Ba2Ga7Zn [P-4m2] was studied in r2SCAN, where its calculated band-gap energy equals 0.00 eV.

Within HSE06, AlInK2Sb2 [P21/m] (m/n superlattice, m = 4, n = 4) is found to have a calculated band-gap energy of 0.65 eV.

Cs3LiNp3Se8 [R-3m] was studied in r²SCAN+rVV10, where its calculated band-gap energy equals 0.90 eV.

VZnGa [P63/mmc] was studied in HSE06, where its calculated band-gap energy equals 0.00 eV.

Within r²SCAN+rVV10, C5H9N2O8Sm [C2221] (remark: 4f levels left out) is found to have a calculated band-gap energy of 5.10 eV.

Within HSE03+SOC, SrCu2Zn [R-3m] is found to have a calculated band-gap energy of 0.00 eV.

RbSb [P212121] (at the r2SCAN+rVV10 geometry) was studied in TASK, where its calculated band-gap energy equals 1.44 eV. Experimentally, it has a band gap of 0.88 eV.

Within r²SCANh, gamma-F6Na2U is found to have a calculated band-gap energy of 2.57 eV.

CdGaCl4 [P-1] was studied in r²SCAN+rVV10, where its calculated band-gap energy equals 3.14 eV.